Calculations on La2Co2Ag [Cmmm] with r2SCAN meta-GGA yield an average La Bader charge of 1.31 e, an average Co Bader charge of -0.80 e and an average Ag Bader charge of -1.02 e.

Calculations on Tl2YUSe4 [P2/m] with r2SCAN+rVV10 yield an average Tl Bader charge of 0.56 e, an average Y Bader charge of 1.93 e, an average U Bader charge of 1.82 e and an average Se Bader charge of -1.22 e.

Calculations on V2O3F [Amm2] with r2SCAN+U yield an average V Bader charge of 2.11 e, an average O Bader charge of -1.15 e and an average F Bader charge of -0.77 e.

With r2SCAN meta-GGA, we obtain for EuRh6Si4 [P-6m2] an average Eu Bader charge of 1.42 e, an average Rh Bader charge of -0.68 e and an average Si Bader charge of 0.66 e.